DFT results

Within SOGGA11-X, InAl$_5$As$_3$Sb$_3$ (No. 156) is found to have a unit-cell volume of 326.2 Å³ and a number of formula units Z of 1. Within PBEsol, Cd$_4$Hg$_4$Te$_7$Se (No. 156) is found to have a unit cell volume of 539.2 Å³ and a number of atoms in the cell of 16. Within PBEsol, Hf4C3N (R-3m) is found to have a unit cell volume (hexagonal axes) of 288.4 Å³ and a number of formula units Z of 3. Within SevenNet-l3i5 (machine-learned potential), Cs$_5$HBr$_2$F$_2$ (No. 12) is found to have a unit cell volume of 789.9 Å³ and a number of atoms in the cell of 20. TiW (No. 221) was studied in SevenNet-l3i5 (machine-learned potential), where its volume of the conventional unit cell (Z = 1) equals 31.88 Å³ and its volume per atom equals 15.94 Å³. AuInHfF$_6$ (No. 2) was studied in r2SCAN, where its volume of the unit cell equals 1036 Å³ and its number of formula units Z equals 8. Al$_3$Ga$_3$N$_5$P (No. 1) was studied in PET-OMat-S+D3(BJ) (machine-learned potential), where its volume of the unit cell (Z = 1) equals 146.6 Å³. Within MACE-MPA-0 (machine-learned potential), SrCrF$_6$ (No. 166) is found to have a volume of the conventional unit cell (hexagonal axes) of 327.7 Å³ and a number of formula units Z of 3. Within rev-vdW-DF2, MoSn$_2$S$_6$ (No. 12) is found to have a volume of the unit cell of 386.0 Å³ and a number of atoms in the cell of 18. Ra$_2$ZrSnO$_6$ (No. 225) was studied in LAK, where its volume of the unit cell equals 611.4 Å³, its number of atoms in the cell equals 40 and its volume per atom equals 15.28 Å³. MgHg$_2$ZnTe$_3$S (No. 8) was studied in PET-OMat-S (machine-learned potential), where its cell volume (16 atoms) equals 504.0 Å³ and its volume per atom equals 31.50 Å³. Within r2SCAN, ThIrSi (P63/mmc) is found to have a unit cell volume (6 atoms) of 125.0 Å³. BaAcAl$_6$ (No. 38) was studied in r2SCAN, where its cell volume V (16 atoms) equals 402.2 Å³ and its volume per atom equals 25.14 Å³. RbNaSiO$_3$ (No. 33) was studied in r2SCAN, where its volume of the conventional unit cell equals 344.6 Å³ and its number of atoms in the cell equals 24. ZrCl$_4$ (No. 13) was studied in PET-OMat-S+D3(BJ) (machine-learned potential), where its unit cell volume (Z = 2) equals 276.6 Å³. Within PBE, BaSrMg$_4$Bi$_4$ (No. 164) is found to have a unit cell volume of 338.3 Å³ and a number of formula units Z of 1.